Computed values

Calculations on K<sub>9</sub>O<sub>2</sub>Br<sub>3</sub>F (P-3m1) with r2SCAN+rVV10 yield a formation energy per atom of -1.61 eV per atom.
Calculations on Mn<sub>3</sub>(PO<sub>4</sub>)<sub>2</sub> (manganese(II) phosphate) (P2<sub>1</sub>/c) with r2SCAN+U yield a formation energy per atom of -2.42 eV per atom. In the lab, Mn3(PO4)2 (amorphous) shows a formation enthalpy of -3076.5 kJ/mol, or -2.4527 eV/atom (298 K).
Calculations on Mg2Rh4GaSi (P4/mmm) with r2SCAN yield a formation energy per atom of -0.79 eV per atom.
With r2SCAN+rVV10, we obtain for ordered Ba<sub>1.5</sub>Ca<sub>0.5</sub>LaTe<sub>3</sub> (C2/m) a formation energy per atom of -1.96 eV per atom.